Simulation summary

Crystal & Symmetry & Functional & E(VB) − E(VB−1) [eV] \\
\hline
RbK₂Mg₃H₉ & R3̄m & DFT (r2SCAN) & 0.53 \\